We ran r2SCAN+rVV10 on HfMnSe4 (#10) (at a temperature of 600 K) and found that its a-axis phonon thermal conductivity κph is 2.5 W/mK, its κL,b is 4.2 W/mK and its κ_lat (c axis) is 0.58 W/mK.
We ran DFT-r2SCAN on Ag6ZnIn (P4/mmm) and found that its magnitude of the In quadrupole coupling constant is 55.7 MHz and its highest NQR transition frequency for In is 9.28 MHz.
When monoclinic La2Si2O7(001) on hexagonal WN(10-10) is calculated with r2SCAN+rVV10 (remark: an idealized interface; this method failed its lab check), the frozen-ion A/C of the interface is 6.5 m²/F and the added EOT (electronic response only) is 2.2 angstrom.
We ran DFT-r2SCAN on a vacancy on the hafnium site in melt-quenched amorphous HfO2 (mean value for the sites sampled) (remark: the same calculation in HSE06 failed its lab check; a learned potential made the glass) and found that its trap level Et − Ev (2-/3-) is 1.53 eV, its trap level Et − Ev (3-/4-) is 1.03 eV and its trap level Et − Ev (2-/4-) is 1.28 eV.
When Ag(001) on NbB(010) (CrB structure) is calculated with r2SCAN+rVV10, the work of separation is 2.69 J/m2, the work of adhesion Wad (at most 2γ_metal) is 2.59 J/m2, the angle of contact is 0 degrees and the interlayer distance at the interface is 2.39 angstrom.
We ran DFT-r2SCAN on CuSc2Ge (#11) and found that its magnetization M is 0.20 Bohr magnetons per atom.
When amorphous Si53Ba31B16 oxynitride with 38% N is calculated with r2SCAN+rVV10 (remark: a learned potential made the glass), the average bond length d_avg is 2.208 angstrom and the per-atom formation energy is -2.309 eV per atom.
When Ru2NbHf (#51) is calculated with DFT-r2SCAN, the magnetization M is 0.08 Bohr magnetons per atom.